{"formula": "Na4Br3F", "sg": "Pm-3m", "xc": "PBE", "compression modulus [GPa]": 22}
{"formula": "Si: silicon with 3 P added and 4 Si removed, in charge state +1, structure 4ed56d", "xc": "r2SCAN", "energy relative to the initial configuration [eV]": -1.98}
{"formula": "MnBi2Se2Te2", "sg": "R3m, no. 160", "xc": "MACE-MPA-0+D3(BJ) (machine-learned potential)", "V/N [Å^3/atom]": 28.2}
{"formula": "K2LiV3O9", "sg": "Pna21, no. 33", "xc": "r2SCAN+U", "V/N [Å^3/atom]": 15.5}